Compound	Space group	Functional	Result
YGaO	P4/nmm, #129	r²SCAN+rVV10	ratio of the second-greatest to the greatest of the three principal plasma energies 1
V4CN3	Pmmm, #47	DFT-LDA	density of states within about 0.2 eV of the Fermi level 0.736 states/eV per atom